First-principles data

Compound, Symmetry, Functional, Remark, Result
Cs1 O8 S2 Sc1, P-3m1, r²SCAN, -, unit cell volume (Z = 1) 205.6 Å³
Nb1 O7 Sc2 V1, Cm, r²SCAN, -, unit cell volume 296.5 Å³; number of formula units Z 2
In2NSb, R3m, GGA-PBEsol, -, "unit cell volume (hexagonal axes, Z = 6) 525.5 Å³"
Co5 Fe1, P-62m, HISS, doubtful: the cell isn't fully relaxed, unit cell volume 72.31 Å³; number of atoms in the cell 6; volume per atom 12.05 Å³
Al4 Fe5 Mn1, P4/mmm, SevenNet-l3i5 (machine-learned potential), -, unit cell volume 118.2 Å³; number of atoms in the cell 10
Ni2P, Fm-3m, PET-OMat-S (machine-learned potential), -, unit cell volume (Z = 4) 144.1 Å³
InGaS2, C2/c, MACE-MPA-0 (machine-learned potential), -, unit cell volume 424.4 Å³; number of formula units Z 4
As1 Nb1 P1 Ta1, Imm2, PET-OMat-S (machine-learned potential), -, unit cell volume (8 atoms) 135.2 Å³
Co6 O25 Sr12 Zn2, C2/m, r2SCAN+U, -, unit cell volume 1193 Å³; number of atoms in the cell 90
In2GaAs3, C2221, GGA-PBE, -, unit cell volume 661.4 Å³; number of atoms in the cell 24
barium ruthenate, Cmcm, r²SCAN, -, unit cell volume (Z = 4) 278.4 Å³
HfTiO4, I-4m2, PBEsol+U, -, unit cell volume 152.3 Å³; number of atoms in the cell 12; volume per atom 12.69 Å³